Calculated properties

Calculations on tetragonal NiRh2Ir (space group I4/mmm, tetragonal) with r2SCAN + spin-orbit coupling yield an orbital moments (spins along [0 1 0.32], Rh) of 0.007 μB and an orbital moments (spins along a, Rh) of 0.004 μB. With r2SCAN + spin-orbit coupling, we obtain for orthorhombic Ni14IrPt (space group Amm2, orthorhombic) an orbital moments (spins along a, Ir) of 0.041 μB, an orbital moments (spins along a, Pt) of 0.043 μB, an orbital moments (spins along c, Ir) of 0.048 μB and an orbital moments (spins along c, Pt) of 0.057 μB. Calculations on Sc4FeCu3 (space group P4/mmm) with r2SCAN + spin-orbit coupling yield an orbital moments (spins along c, Fe) of 0.052 μB and an orbital moments (spins along a, Fe) of 0.056 μB. With r2SCAN + spin-orbit coupling, we obtain for tetragonal PdCrSnO6 (space group P42nm, tetragonal) an orbital moments (spins along c, Cr) of -0.032 μB and an orbital moments (spins along a, Cr) of -0.029 μB. With r2SCAN + spin-orbit coupling, we obtain for tetragonal Ni2PtCu (space group I4/mmm, tetragonal) an orbital moments (spins along c, Ni) of 0.037 μB and an orbital moments (spins along a, Pt) of 0.119 μB. Calculations on monoclinic CoNi3Zn (space group P21/m, monoclinic) with r2SCAN + spin-orbit coupling yield an orbital moments (spins along b, Co) of 0.079 μB. Calculations on rhombohedral MnPt3Se8 (space group R-3m, rhombohedral) with r2SCAN + spin-orbit coupling yield an orbital moments (spins along a, Mn) of 0.025 μB. Calculations on cubic MnCoRuGa (space group F-43m, cubic) with r2SCAN + spin-orbit coupling yield an orbital moments (spins along [1 −1 1], Co) of 0.036 μB and an orbital moments (spins along [110], Co) of 0.039 μB.